* Pt1 S2 Se2 Ti1 [No. 164], keeping the HfPtS₂Se₂ lattice: r2SCAN+D3(BJ) (remark: doubtful: the gap is so narrow that the bands may be crossed or inverted) calculated smallest direct gap 0.126 eV
* CdGa2Se2S2 [C2]: HSE06 hybrid DFT calculated smallest direct gap 2.79 eV
* YHOSe [P21/m], -1.5% biaxial strain in the (001) plane: HSE06 hybrid DFT average volume per atom 16.5 Å³/atom
* Si2 Ta2 V1 [No. 127]: r2SCAN meta-GGA average volume per atom 14.8 Å³/atom
* C₁₂H₁₀O₂S₂ [No. 14]: HSE06 hybrid DFT calculated Eg 3.80 eV
* Al4 C4 Si1 [No. 186]: MPB, on r2SCAN with the gap of HSE06 (remark: the shortest wavelength that was tried) lower wavelength bound of a waveguide's anomalous-dispersion regime 713 nm
* barium bromapatite (Ba₅(PO₄)₃Br): r2SCAN meta-GGA K0 65 GPa
* Ag2 Ge1 S3 [No. 36], F-on-S substitution, 8b position, fractional coordinates 0.16, 0.2, 0.39, optimal growth conditions for forming the defect: r2SCAN with HSE06 band edges energy of formation for net charge +1 with the electron chemical potential at the VBM -0.12 eV, energy of formation for net charge -1 with the electron chemical potential at the VBM 2.39 eV
* Ca2 Fe2 Na1 Nb2 O12 Y1 [No. 9]: r2SCANh calculated Eg 2.22 eV
* alpha-Ta₂C: HSE06, corrected for spin-orbit coupling ΔHf -0.78 eV per atom; vs measured: formation enthalpy -210 kJ/mol, or -0.72 eV/atom (298.15 K)
* Nb1 W2 [No. 164], (0001) surface, 11.0 Å thin film: HSE06 hybrid DFT density of states within about 0.2 eV of the Fermi energy 0.739 states/eV per atom
* Bi1 Ni2 Sb1 Sc2 [No. 6]: r2SCAN shifted to the HSE06 gap refractive index extrapolated to infinite wavelength 4.25, clamped-ion dielectric permittivity ε(∞) 18.1, 589 nm refractive index 4.76, double refraction at long wavelengths 0.003, refractive-index anisotropy at 589 nm 0.020, direct optical absorption onset E_onset at 1 μm⁻¹ 1.24 eV
* Ni1 O6 Rh1 Sr2 [No. 14]: r2SCAN+U average volume per atom 12.0 Å³/atom
* Ca2 Hf1 O4 [No. 61]: r2SCAN meta-GGA electron effective mass me* along the b direction 0.61 mₑ, a-axis electron effective mass 1.2 mₑ, conduction-band effective mass along c 1.5 mₑ
* B1 Bi2 Pd6 [No. 225]: DFT (PBEsol) K0 146 GPa
* La1 Rh9 Y2 [No. 166]: r2SCAN meta-GGA intensity reflection coefficient at 450 nm 60 %, intensity reflection coefficient at 550 nm 66 %, intensity reflection coefficient at 633 nm 69 %, intensity reflection coefficient at 650 nm 69 %
* CoSnF6·6H2O [P-1]: r2SCAN+U+rVV10 electric field gradient Vzz at Co 10.6 ×10²¹ V/m², ηQ(Co) 0.21, abs(CQ) for Co 108 MHz, highest-frequency Co NQR line 23.0 MHz, electric field gradient Vzz at Sn 0.23 ×10²¹ V/m², ηQ(Sn) 0.54
* Ho2 Li1 O4 Rb1 [No. 63]: r2SCAN meta-GGA electron effective mass for density of states calculations 0.81 mₑ, 300 K effective density of conduction-band states NC 1.8e+19 cm^-3, CB1–CB2 separation 0.17 eV, hole effective mass 4.4 mₑ, density of states effective mass of holes 7.5 mₑ, 300 K effective density of valence-band states NV 5.2e+20 cm^-3
* Ag2 Cd1 P2 S6, neutral P on the Ag site in a sheet, calculated in a cell of 33 atoms: vdW-DF2 (remark: doubtful) electron affinity (EA) 4.37 eV
* W3Co20B6 [Fm-3m]: r2SCAN meta-GGA ΔHf -0.11 eV per atom
* Hg5 S1 Se1 Te3 [No. 160]: DFT-LDA lowest optical phonon frequency at Γ (imaginary shown as negative) 14.34 cm-1
* O3 Rb1 Ta1 [No. 148]: r2SCAN meta-GGA (remark: without LO-TO splitting) highest optical phonon frequency at Γ 786 cm-1
* In1 S2 Se1 Y1 [No. 8]: mBJ calculated Eg 1.30 eV
* ZrCr2 on InAlP2(110): r2SCAN meta-GGA interfacial energy -0.48 J m⁻²
* TaNb3Mo4 [Pmmm], -0.8% uniaxial strain along [010]: HSE06 hybrid DFT lowest optical phonon frequency at Γ (imaginary shown as negative) 85.82 cm-1
* Ca1 Fe4 Sb12 [No. 204]: PBE0 a 9.247 Å; vs measured: a = 9.162 Å (filled skutterudite)
* As2 Ba1 La1 S6 [No. 14]: HSE06 hybrid DFT calculated smallest direct gap 2.84 eV, calculated SOC-corrected band gap 2.34 eV
* Ir4 Ni1 Y5 [No. 123], (1 1 0) surface, 9.4 Å thin film: GAM (remark: doubtful: it includes the strain energy of another functional's geometry) surface energy γ 1.39 J m⁻²
* Co(VO)₂(PO₄)₂·4H₂O [No. 2]: r2SCAN+U phonon cutoff frequency 3607 cm-1, highest zone-centre LO frequency 3607 cm-1, ⟨ωph⟩ 833 cm-1, Debye temperature ΘD based on the mean phonon frequency ⟨ω⟩ 1597 K, width of the widest forbidden frequency range between phonon bands 1821 cm-1, energy of zero-point lattice vibrations 154.8 meV/atom
* Au1 Cl6 Cu1 Tl2 [No. 139]: r2SCAN shifted to the HSE06 gap with spin–orbit coupling direct optical absorption onset E_onset at 10 μm⁻¹ 0.64 eV, ideal solar cell efficiency η (thickness L = 0.5 μm, direct absorption) 13.8 %
* TaCu2Al [P4/mmm], on the lattice of TaCo2Al: MGGAC (remark: doubtful) density of states within about 0.2 eV of the Fermi energy 0.441 states/eV per atom
* Ag1 Ba6 Pd2 Pt1 [No. 146]: r2SCAN meta-GGA average volume of barium atoms by Bader partitioning 38.1 Å3, average volume of palladium atoms by Bader partitioning 45.6 Å3, average volume of platinum atoms by Bader partitioning 45.2 Å3, average volume of silver atoms by Bader partitioning 49.5 Å3